When BiWNb₆ in I4/mmm is calculated with r2SCAN, the volume of the unit cell is 293.6 Å³ and the number of atoms in the cell is 16.

When Au₂KCs₃AsP in Pm is calculated with LDA, the volume of the conventional unit cell is 249.9 Å³ and the number of atoms in the cell is 8.

When α-gallium mononitride is calculated with PET-MAD-S 1.6 (machine-learned potential), the cell volume V (Z = 2) is 45.48 Å³.

We ran HSE06 on Au₂Li₂SeS in C2/m and found that its volume of the unit cell is 574.7 Å³ and its number of atoms in the cell is 24.

We ran r2SCAN on Sn₂NiAc in Cmcm and found that its conventional cell volume is 398.7 Å³, its number of formula units Z is 4 and its volume per atom is 24.92 Å³.

We ran SevenNet-0 (machine-learned potential) on BiFe₂NaO₆ in R3 (remark: doubtful: it relaxed to a cell whose proportions differ from the given one's by over 8%) and found that its unit cell volume (hexagonal axes, Z = 3) is 365.5 Å³.

When TiZrBa₂O₆ in P4/mmm is calculated with revPBE, the volume of the conventional unit cell is 143.3 Å³ and the number of formula units Z is 1.

We ran r2SCAN on IrTi₂Ge₅ in C222 and found that its cell volume V is 248.7 Å³ and its number of atoms in the cell is 16.

We ran r2SCAN on Mo₈ZrO₂₆ in P1̄ and found that its volume of the conventional unit cell is 507.8 Å³ and its number of atoms in the cell is 35.

When N₂H₈ThW₆S₂₀Br₁₄ in P1̄ is calculated with HSE06+D3, the volume of the unit cell (51 atoms) is 1157 Å³ and the volume per atom is 22.69 Å³.

When BaCu3V2O8(OH)2 in C2/m is calculated with r2SCAN, the unit cell volume is 418.7 Å³ and the number of formula units Z is 2.

We ran HSE06 on zinc-blende SiGe in F-43m and found that its unit-cell volume (8 atoms) is 170.7 Å³ and its volume per atom is 21.34 Å³.

When FePt2Ni in P4/mmm is calculated with EAM (force field), the unit cell volume is 50.90 Å³ and the number of atoms in the cell is 4.

We ran WC on ordered Hg₀.₄Mg₀.₆Te in R3m and found that its cell volume (hexagonal axes, 30 atoms) is 1029 Å³.

We ran r2SCAN on V6CrGe in Pm-3 and found that its unit-cell volume is 104.3 Å³, its number of formula units Z is 1 and its volume per atom is 13.04 Å³.

We ran r2SCAN on PtCa₂Ge in Amm2 and found that its unit cell volume (8 atoms) is 198.7 Å³.